DFT results

compound & symmetry & system & functional & peak n-type ZT at 900 K with the lattice thermal conductivity scaled from 300 K \\
\hline
Zn$_{2}$GeSe$_{4}$ & I$\bar{4}$2m & temperature: 300 & derived from AMSET without the carriers' screening of phonons (r2SCAN's bands fitted to HSE06's, with spin-orbit coupling), and from the phonons' Boltzmann equation (r2SCAN) & 0.29 \\
ZnAu$_{2}$O$_{4}$ & C2/m & temperature: 300 & derived from AMSET without the carriers' screening of phonons (r2SCAN's bands fitted to HSE06's, with spin-orbit coupling), and from the phonons' Boltzmann equation (r2SCAN) & 0.18 \\